Simulation summary

* As2BaHfO8 (C2/m, No. 12), at 4 GPa: r²SCAN (remark: without LO-TO splitting) top zone-centre optical mode 960 cm-1